Within r2SCAN + spin-orbit coupling, Rb5LiNiSi2O8 (C2/c) is found to have a magnitude of the valence-band spin splitting of 0.00 meV, a spin-splitting coefficient αVB of 0.00 eV Å, a spin-orbit-induced spin splitting in the conduction band of 0.00 meV and a conduction-band spin-splitting coefficient α of 0.00 eV Å.

The (131) surface of Zr2TiO6 (Fddd, no. 70) was studied in r²SCAN, where its surface ionization potential (IP) equals 7.46 eV.

Within derived from the RPA on the volume (on r2SCAN's orbitals), ThFeAl (Imma, no. 74) is found to have a volumetric thorium density ρ_Th (RPA) of 6.51 g/cm³.

BaLaAgSe2S (Cmcm, no. 63) was studied in r2SCAN+rVV10, where its EFG tensor eigenvalue Vzz for La equals 3.26 ×10²¹ V/m², its La quadrupolar asymmetry parameter ηQ equals 0.43, its La quadrupolar coupling constant CQ (absolute value) equals 16.2 MHz, its highest nuclear quadrupole resonance frequency of lanthanum equals 3.41 MHz, its EFG tensor eigenvalue Vzz for Se equals 12.2 ×10²¹ V/m² and its Se quadrupolar asymmetry parameter ηQ equals 0.09.

Within r2SCAN+U, CaFeSiO5 (C2/c) is found to have an E_form of -2.57 eV atom⁻¹.

MnPd2Cu5 (Pbam, no. 55) was studied in r²SCAN, where its EFG tensor eigenvalue Vzz for Mn equals 3.17 ×10²¹ V/m², its Mn quadrupolar asymmetry parameter ηQ equals 0.01, its Mn quadrupolar coupling constant CQ (absolute value) equals 25.3 MHz, its highest nuclear quadrupole resonance frequency of manganese equals 7.59 MHz, its EFG tensor eigenvalue Vzz for Pd equals -1.34 ×10²¹ V/m² and its Pd quadrupolar asymmetry parameter ηQ equals 0.04.

amorphous Si22Zr18Zn6Te54 oxide was studied in r2SCAN+rVV10 (remark: a learned potential made the glass), where its mean Z*_O equals -2.05 e, its mean Z*_Si equals 3.68 e, its mean Z*_Te equals 3.97 e, its mean Z*_Zn equals 2.20 e and its mean Z*_Zr equals 5.05 e.

Within r²SCAN, Sc4SiC2S (P-6m2, no. 187) is found to have a Bader partial charge averaged over Sc sites of 1.73 e, a Bader partial charge averaged over Si sites of -1.18 e, a Bader partial charge averaged over C sites of -2.18 e and a Bader partial charge averaged over S sites of -1.38 e.

Within r2SCAN+rVV10, TlFeUSe3 (Cmcm, no. 63) is found to have a μ_0M_s of 0.074 T and a spin polarization at EF of -100 %.

Ca2LuGeN (P4/mmm, no. 123) was studied in r²SCAN, where its E_form equals -1.08 eV atom⁻¹.

Within GGA-PBEsol, Ge5Pb3C6 (Cm) is found to have a lowest q = 0 optical phonon frequency ν_opt (minus sign if imaginary) of 12.34 cm^-1.

Mg3NiRh2Sn3 (P-62m, no. 189) was studied in r²SCAN, where its modulus of rigidity equals 44.7 GPa, its modulus of elasticity in tension equals 117 GPa, its Poisson's ratio (μ) equals 0.31, its ρ_calc equals 7.29 g/cm³, its inverse volume compressibility equals 100 GPa and its Ranganathan–Ostoja-Starzewski anisotropy index equals 0.43.

Ba3Bi2O7 (I4/mmm, no. 139) was studied in r²SCAN, where its volume equals 17.7 Å³ per atom.

NiCu4Zn4 (I4/mmm, no. 139) was studied in r²SCAN, where its EFG tensor eigenvalue Vzz for Ni equals -1.90 ×10²¹ V/m², its Ni quadrupolar asymmetry parameter ηQ equals 0.00, its Ni quadrupolar coupling constant CQ (absolute value) equals 7.43 MHz, its highest nuclear quadrupole resonance frequency of nickel equals 3.72 MHz, its EFG tensor eigenvalue Vzz for Cu equals 1.87 ×10²¹ V/m² and its Cu quadrupolar asymmetry parameter ηQ equals 0.13.

YWO4 (Cmmm, no. 65) (under biaxial strain of -3% in the (001) plane, other dimensions fixed) was studied in GGA-PBEsol, where its lowest q = 0 optical phonon frequency ν_opt (minus sign if imaginary) equals -79.60 cm^-1.

Within r²SCAN, Cs2SnTe3O12 (R-3m, no. 166) is found to have a DOS effective mass md* of the conduction band of 0.30 m₀, an effective conduction band density of states (300 K) of 4.1e+18 cm⁻³, an energy of the next conduction band above the lowest one of 4.26 eV, a hole mass of 3.5 m₀, a m*_DOS,h of 9.4 m₀ and a valence band effective density of states Nv at room temperature of 7.2e+20 cm⁻³.

Within r²SCAN, SrP7 (P2_1/c, no. 14) (remark: without LO-TO splitting) is found to have a maximum zone-center phonon frequency (no LO-TO splitting) of 478 cm^-1.

Sc4Pt2In (P63/mmc) was studied in r²SCAN, where its density of states at the Fermi energy including spin-orbit interaction equals 0.70 per eV per atom.

Within r²SCAN, CaLa2Au3 (P4/mmm) is found to have a colour parameter L* of 84, an a* of -9, a CIELAB b* of 25 and a chroma C* of 27.

TmPtSi (Pnma, no. 62) was studied in r²SCAN, where its N(EF) equals 0.38 per eV per atom.

Within r²SCAN, Sr2ScO3Cl (P4/nmm, no. 129) is found to have an electron band mass of 0.60 m₀.

Within r²SCAN, ZnS (P3m1) (remark: signs depend on the cell's orientation) is found to have a second-harmonic generation coefficient d33 of 11.5 pm/V, a second-harmonic generation coefficient d31 of -5.44 pm/V and a second-harmonic generation coefficient d22 of -4.88 pm/V.

Within r²SCAN, an isolated Bi impurity in 211 MAX phase vanadium aluminum carbide (remark: it replaces Al) is found to have a ΔH_sol at saturation of 1.30 eV and a solute-induced volume change of 7.1 Å³ per solute atom.

Within r²SCAN, CaTi2Sb2O (P4/mmm, no. 123) is found to have a largest sphere-integrated spin magnetic moment of 0.45 Bohr magnetons.